Computed values

## K3YSi2O7 (P6_3/mcm, hexagonal)
r2SCAN results
cell volume V (78 atoms): 1208 Å³